Simulation summary

Crystal	Space group	Method	Remark	Excess enthalpy over a mechanical mixture of C2/m HfH2Se2 and C2/m HfH2S2 [meV atom⁻¹]
monoclinic H4Hf2S3Se	Cm, #8	RPA@r²SCAN	doubtful: the cell and its end members may not have kept one structure	3.120